According to DFT (r2SCAN), orthorhombic Ga2GeO4F2 in Pnma has a Ga root mean square displacement (1D RMSD) at 298 K of 0.063 angstrom, a Ge root mean square displacement (1D RMSD) at 298 K of 0.056 angstrom, an O root mean square displacement (1D RMSD) at 298 K of 0.072 angstrom and a F root mean square displacement (1D RMSD) at 298 K of 0.093 angstrom.